Q: What does MACE-MPA-0+D3(BJ) (machine-learned potential) give for SnSSe in Pm?
A: The energy relative to the Pmn21 ordering is 6.586 meV/atom.